Simulation summary

Zn₂Cr₂O₇ (zinc chromium oxide) [Cm]; HSE06; calculated smallest direct band-gap energy E_g,dir: 2.19 eV
C₁₃H₇ClF₃NO₂S [P1̄]; HSE06; calculated smallest direct band-gap energy E_g,dir: 3.02 eV; calculated band gap including spin-orbit coupling: 2.95 eV
C₁₀H₁₀O₁₂Zn₂ [P2₁/c]; HSE06; calculated smallest direct band-gap energy E_g,dir: 4.26 eV; calculated band gap including spin-orbit coupling: 4.26 eV
szomolnokite (FeSO₄·H₂O); rev-vdW-DF2; calculated smallest direct band-gap energy E_g,dir: 0.37 eV
CuHP₂O₆ [C2/c]; HSE06; calculated smallest direct band-gap energy E_g,dir: 3.95 eV; calculated band gap including spin-orbit coupling: 3.80 eV
Sc₂MoO₆ (scandium molybdenum oxide) [I4̄2m], non-spin-polarized; r²SCAN; calculated smallest direct band-gap energy E_g,dir: 3.73 eV
Ni2In-type calcium difluoride; HSE06; calculated smallest direct band-gap energy E_g,dir: 8.32 eV; calculated band gap including spin-orbit coupling: 8.32 eV; vs measured: CaF2 (Fm-3m): band gap = 12.0 eV (approximate value); CaF2 (fluorite, Fm-3m): smallest direct gap = 11.7 eV (single crystal, Γ15-Γ1 interband transition, above exciton peak, reflection spectra)
BaRuF6 [R-3m]; HSE06; calculated smallest direct band-gap energy E_g,dir: 2.55 eV
Th₂H₂TeS₂ [R3̄m]; r2SCAN+rVV10; calculated smallest direct band-gap energy E_g,dir: 3.07 eV; calculated band gap including spin-orbit coupling: 2.77 eV
SrH4P2O6 [P-1]; HSE06; calculated smallest direct band-gap energy E_g,dir: 8.50 eV; calculated band gap including spin-orbit coupling: 8.43 eV
NaZnF₄ (sodium zinc fluoride) [P2₁/c]; r²SCAN; calculated smallest direct band-gap energy E_g,dir: 0.80 eV
ZnCoO(PO4) [P-1]; HSE06; calculated smallest direct band-gap energy E_g,dir: 3.08 eV
TiRuOsGe (titanium ruthenium osmium germanide) [F4̄3m]; r²SCAN; calculated smallest direct band-gap energy E_g,dir: 0.69 eV; calculated band gap including spin-orbit coupling: 0.00 eV
MgSrGe₂O₆ [C2/c]; HSE06; calculated smallest direct band-gap energy E_g,dir: 5.19 eV; calculated band gap including spin-orbit coupling: 5.02 eV
thallium arsenic selenide [P2₁3]; HSE06; calculated smallest direct band-gap energy E_g,dir: 1.74 eV; vs measured: Tl3AsSe3 (R3m): band gap = 1.3 eV
TiCs₂Cl₂F₄ [C2/m]; HSE06; calculated smallest direct band-gap energy E_g,dir: 4.88 eV; calculated band gap including spin-orbit coupling: 4.84 eV
ZnCr₂P₂O₈ [C2/c]; HSE06; calculated smallest direct band-gap energy E_g,dir: 3.54 eV
zinc monoarsenide [Pbca]; PBE; calculated smallest direct band-gap energy E_g,dir: 0.56 eV
MgFe₄P₄O₁₆ [Pm]; HSE06; calculated smallest direct band-gap energy E_g,dir: 2.57 eV
Sr₄OI₆ [P6₃mc]; r2SCAN+rVV10; calculated smallest direct band-gap energy E_g,dir: 4.47 eV; calculated band gap including spin-orbit coupling: 4.18 eV
Al₂GaBO₆ [Pna2₁]; HSE06; calculated smallest direct band-gap energy E_g,dir: 6.53 eV
ordered KIn₀.₅Ga₀.₅F₃ [R3̄]; HSE06; calculated smallest direct band-gap energy E_g,dir: 4.78 eV; calculated band gap including spin-orbit coupling: 4.51 eV
ZnBeTe₂ (zinc beryllium telluride) [Pna2₁]; HSE06; calculated smallest direct band-gap energy E_g,dir: 2.74 eV; calculated band gap including spin-orbit coupling: 2.43 eV; ρ_calc: 5.38 g/cm³; ΔE vs. competing phases: 14 meV atom⁻¹
CdIr₂Se₄ (cadmium iridium selenide) [C2/m]; r²SCAN; calculated smallest direct band-gap energy E_g,dir: 0.27 eV
CuMo₂O₆ (copper molybdenum oxide) [P1̄]; r2SCAN+U; calculated smallest direct band-gap energy E_g,dir: 1.01 eV
Au3SnP7 [P21/m]; HSE06; calculated smallest direct band-gap energy E_g,dir: 0.77 eV
Cs₂SeI₂Br₄ [I4/mmm]; HSE06; calculated smallest direct band-gap energy E_g,dir: 0.95 eV; calculated band gap including spin-orbit coupling: 0.95 eV; calculated E_g^dir (with SOC): 0.99 eV
AgRbTeCl₆ [P312]; HSE06; calculated smallest direct band-gap energy E_g,dir: 3.73 eV; calculated band gap including spin-orbit coupling: 3.33 eV; calculated E_g^dir (with SOC): 3.34 eV
CsLiY2S4 [Cmcm]; r2SCAN+rVV10; calculated smallest direct band-gap energy E_g,dir: 2.36 eV
Ca₆Ge₂O [Fm3̄m]; r²SCAN; calculated smallest direct band-gap energy E_g,dir: 0.59 eV
SrPuCl₆ (strontium plutonium chloride) [R3̄]; HSE06; calculated smallest direct band-gap energy E_g,dir: 2.89 eV
MnH₂Se₂O₈ [P2₁/c]; r2SCAN+U; calculated smallest direct band-gap energy E_g,dir: 2.81 eV